Computed values

We ran r2SCAN+U shifted to the HSE06 gap on the sodium yttrium cobalt fluoride NaYCo₂F₈ (Cmmm) and found that its energy at which direct absorption first reaches 1 per micrometre is 6.28 eV, its calculated absorption threshold measured from the band-gap energy is 1.24 eV, its energy at which direct absorption first reaches 10 per micrometre is 7.35 eV, its direct absorption coefficient at 589 nm is 0.00 per μm and its theoretical maximum power conversion efficiency of a 0.5 μm thick solar cell from direct absorption is 0.0 %.
When SrCdGa4O8 (Imm2) is calculated with r2SCAN shifted to the HSE06 gap, the energy at which direct absorption first reaches 1 per micrometre is 4.09 eV, the calculated absorption threshold measured from the band-gap energy is 0.14 eV, the energy at which direct absorption first reaches 10 per micrometre is 4.71 eV, the direct absorption coefficient at 589 nm is 0.00 per μm and the theoretical maximum power conversion efficiency of a 0.5 μm thick solar cell from direct absorption is 0.0 %.
When Na3 O3 P1 S1 (R3c) is calculated with r2SCAN shifted to the HSE06 gap, the energy at which direct absorption first reaches 1 per micrometre is 5.83 eV, the calculated absorption threshold measured from the band-gap energy is 0.38 eV, the energy at which direct absorption first reaches 10 per micrometre is 6.71 eV, the direct absorption coefficient at 589 nm is 0.00 per μm and the theoretical maximum power conversion efficiency of a 0.5 μm thick solar cell from direct absorption is 0.0 %.
We ran r2SCAN shifted to the HSE06 gap on As1 In1 O5 Pb1 (C2/c) and found that its energy at which direct absorption first reaches 1 per micrometre is 4.88 eV, its calculated absorption threshold measured from the band-gap energy is 0.15 eV, its energy at which direct absorption first reaches 10 per micrometre is 4.95 eV, its direct absorption coefficient at 589 nm is 0.00 per μm and its theoretical maximum power conversion efficiency of a 0.5 μm thick solar cell from direct absorption is 0.0 %.
When MgZn3O4 (Pmn21) is calculated with r2SCAN shifted to the HSE06 gap, the energy at which direct absorption first reaches 1 per micrometre is 3.23 eV, the calculated absorption threshold measured from the band-gap energy is 0.02 eV, the energy at which direct absorption first reaches 10 per micrometre is 3.90 eV, the direct absorption coefficient at 589 nm is 0.00 per μm and the theoretical maximum power conversion efficiency of a 0.5 μm thick solar cell from direct absorption is 2.6 %.
When LiAsTeO6 (P-31c) is calculated with r2SCAN shifted to the HSE06 gap, the energy at which direct absorption first reaches 1 per micrometre is 5.04 eV, the calculated absorption threshold measured from the band-gap energy is 0.34 eV, the energy at which direct absorption first reaches 10 per micrometre is 5.81 eV, the direct absorption coefficient at 589 nm is 0.00 per μm and the theoretical maximum power conversion efficiency of a 0.5 μm thick solar cell from direct absorption is 0.0 %.
When the bismuth manganese bromide Bi₂MnBr₈ (C2/m) is calculated with r2SCAN+U+rVV10 shifted to the HSE06 gap, the energy at which direct absorption first reaches 1 per micrometre is 3.54 eV, the calculated absorption threshold measured from the band-gap energy is 0.54 eV, the energy at which direct absorption first reaches 10 per micrometre is 4.00 eV, the direct absorption coefficient at 589 nm is 0.00 per μm and the theoretical maximum power conversion efficiency of a 0.5 μm thick solar cell from direct absorption is 1.2 %.
We ran r2SCAN shifted to the HSE06 gap on CuTa2O6 (P-1) and found that its energy at which direct absorption first reaches 1 per micrometre is 4.16 eV, its calculated absorption threshold measured from the band-gap energy is 0.22 eV, its energy at which direct absorption first reaches 10 per micrometre is 4.21 eV, its direct absorption coefficient at 589 nm is 0.00 per μm and its theoretical maximum power conversion efficiency of a 0.5 μm thick solar cell from direct absorption is 0.0 %.
When As1 At1 Mn1 O2 (P2₁/m) is calculated with r2SCAN shifted to the HSE06 gap, the energy at which direct absorption first reaches 1 per micrometre is 3.12 eV, the calculated absorption threshold measured from the band-gap energy is 0.39 eV, the energy at which direct absorption first reaches 10 per micrometre is 3.65 eV, the direct absorption coefficient at 589 nm is 0.00 per μm and the theoretical maximum power conversion efficiency of a 0.5 μm thick solar cell from direct absorption is 3.2 %.
When K3CrBr6 (P21/c) is calculated with r2SCAN+U+rVV10 shifted to the HSE06 gap, the energy at which direct absorption first reaches 1 per micrometre is 3.42 eV, the calculated absorption threshold measured from the band-gap energy is 0.13 eV, the energy at which direct absorption first reaches 10 per micrometre is 3.58 eV, the direct absorption coefficient at 589 nm is 0.00 per μm and the theoretical maximum power conversion efficiency of a 0.5 μm thick solar cell from direct absorption is 1.6 %.
When Mo1 O12 P2 Zr2 (Pbcn) is calculated with r2SCAN shifted to the HSE06 gap, the energy at which direct absorption first reaches 1 per micrometre is 4.82 eV, the calculated absorption threshold measured from the band-gap energy is 0.11 eV, the energy at which direct absorption first reaches 10 per micrometre is 5.29 eV, the direct absorption coefficient at 589 nm is 0.00 per μm and the theoretical maximum power conversion efficiency of a 0.5 μm thick solar cell from direct absorption is 0.0 %.
We ran r2SCAN shifted to the HSE06 gap on Ba3W2O9 (R-3m) and found that its energy at which direct absorption first reaches 1 per micrometre is 4.24 eV, its calculated absorption threshold measured from the band-gap energy is 0.09 eV, its energy at which direct absorption first reaches 10 per micrometre is 4.88 eV, its direct absorption coefficient at 589 nm is 0.00 per μm and its theoretical maximum power conversion efficiency of a 0.5 μm thick solar cell from direct absorption is 0.0 %.
When C₁₀H₁₀CdCl₄N₂ (C2/c) is calculated with r2SCAN+rVV10 shifted to the HSE06 gap, the energy at which direct absorption first reaches 1 per micrometre is 2.99 eV, the calculated absorption threshold measured from the band-gap energy is 0.06 eV, the energy at which direct absorption first reaches 10 per micrometre is 3.23 eV, the direct absorption coefficient at 589 nm is 0.00 per μm and the theoretical maximum power conversion efficiency of a 0.5 μm thick solar cell from direct absorption is 4.5 %.
When Br12 Ge1 Mg5 (C2/m) is calculated with r2SCAN+rVV10 shifted to the HSE06 gap, the energy at which direct absorption first reaches 1 per micrometre is 4.28 eV, the calculated absorption threshold measured from the band-gap energy is 0.07 eV, the energy at which direct absorption first reaches 10 per micrometre is 4.72 eV, the direct absorption coefficient at 589 nm is 0.00 per μm and the theoretical maximum power conversion efficiency of a 0.5 μm thick solar cell from direct absorption is 0.0 %.
We ran r2SCAN shifted to the HSE06 gap on B2 Cs1 H8 Tl1 (R3̄m) and found that its energy at which direct absorption first reaches 1 per micrometre is 5.74 eV, its calculated absorption threshold measured from the band-gap energy is 0.10 eV, its energy at which direct absorption first reaches 10 per micrometre is 5.91 eV, its direct absorption coefficient at 589 nm is 0.00 per μm and its theoretical maximum power conversion efficiency of a 0.5 μm thick solar cell from direct absorption is 0.0 %.
We ran r2SCAN shifted to the HSE06 gap on Cl1 F4 Na5 (C2/m) and found that its energy at which direct absorption first reaches 1 per micrometre is 6.93 eV, its calculated absorption threshold measured from the band-gap energy is 0.86 eV, its energy at which direct absorption first reaches 10 per micrometre is 7.98 eV, its direct absorption coefficient at 589 nm is 0.00 per μm and its theoretical maximum power conversion efficiency of a 0.5 μm thick solar cell from direct absorption is 0.0 %.